## NbTe$_{2}$I$_{2}$ (space group C2/m)
vdW-DF-cx results
volume of the unit cell (20 atoms): 635.0 Å³

## yttrium magnesium copper germanide Y$_{2}$MgCu$_{3}$Ge$_{4}$ (space group P$\bar{4}$m2)
r²SCAN results
volume of the unit cell (10 atoms): 176.9 Å³

## chalcopyrite ZnSnAs$_{2}$ (space group I$\bar{4}$2d)
r²SCAN results
volume of the unit cell: 404.6 Å³
number of atoms in the cell: 16
volume per atom: 25.29 Å³

## rhodium cobalt selenide Rh$_{2}$CoSe$_{6}$ (space group C2/m)
r²SCAN results
volume of the unit cell: 332.7 Å³
number of atoms in the cell: 18

## PrSCl (space group P4/nmm)
PET-OMat-S (machine-learned potential) results
volume of the unit cell: 140.0 Å³
number of formula units Z: 2

## LaIr$_{5}$ intermetallic (space group P6/mmm)
CHGNet 0.3.0 (machine-learned potential) results
volume of the unit cell (Z = 1): 109.0 Å³

## lithium magnesium gallium sulfide LiMg$_{2}$GaS$_{4}$ (space group I$\bar{4}$2m)
GGA-PBEsol results
volume of the unit cell: 340.0 Å³
number of formula units Z: 2

## CrVO4-type VPO4 (space group Cmcm)
GGA-PBEsol results
remark: not the ground state
volume of the unit cell: 255.3 Å³
number of formula units Z: 4

## lithium rhenium cobalt phosphide LiReCo$_{3}$P$_{12}$ (space group R$\bar{3}$)
r²SCAN results
volume of the unit cell (hexagonal axes, 51 atoms): 723.2 Å³

## Zr2TiSe6 (space group C2/m)
HSE06+D3 results
volume of the unit cell (Z = 2): 445.4 Å³

## FeNi5 (space group P4/mmm)
GGA-PBEsol results
volume of the unit cell (6 atoms): 63.03 Å³
volume per atom: 10.50 Å³

## V$_{2}$W$_{4}$Mo$_{3}$ intermetallic (space group P$\bar{3}$m1)
r²SCAN results
volume of the unit cell: 136.6 Å³
number of formula units Z: 1

## Zr$_{3}$Ir$_{2}$Sn$_{3}$ intermetallic (space group P$\bar{6}$2m)
r²SCAN results
volume of the unit cell: 161.9 Å³
number of atoms in the cell: 8

## hexagonal Ge2Sb2Te5 (space group P-3m1)
rVV10 results
volume of the unit cell (Z = 1): 284.7 Å³

## hafnium selenide HfSe (space group I4$_{1}$md)
r²SCAN results
volume of the unit cell: 154.8 Å³
number of formula units Z: 4

## Na2WO4 (space group Fd-3m)
GGA-PBEsol results
volume of the unit cell (Z = 8): 759.1 Å³

## CoPt$_{2}$Ni intermetallic (space group Pmmm)
SevenNet-0 (machine-learned potential) results
volume of the unit cell: 53.86 Å³
number of atoms in the cell: 4

## lanthanum nickel ruthenium silicide LaNiRuSi$_{2}$ (space group I$\bar{4}$m2)
GGA-PBEsol results
volume of the unit cell: 165.8 Å³
number of atoms in the cell: 10

## cadmium mercury selenide Cd$_{5}$Hg$_{2}$Se$_{7}$ (space group R3m)
Stillinger-Weber (force field) results
volume of the unit cell (hexagonal axes): 1168 Å³
number of formula units Z: 3

## In3AsS6 (space group Cm)
r2SCAN+rVV10 results
volume of the unit cell (60 atoms): 1372 Å³

## rhodium boride Rh$_{2}$B (space group Pnnm)
r²SCAN results
volume of the unit cell (Z = 2): 71.56 Å³

## lithium gold germanide Li$_{2}$AuGe (space group F$\bar{4}$3m)
PET-MAD-S 1.6 (machine-learned potential) results
volume of the unit cell (16 atoms): 235.4 Å³

## scandium titanium manganese phosphide Sc$_{3}$TiMnP$_{5}$ (space group R3m)
r2SCAN+rVV10 results
volume of the unit cell (hexagonal axes): 1541 Å³
number of formula units Z: 9
volume per atom: 17.12 Å³

## Zr$_{5}$Cd intermetallic (space group Cmmm)
r²SCAN results
volume of the unit cell: 271.4 Å³
number of formula units Z: 2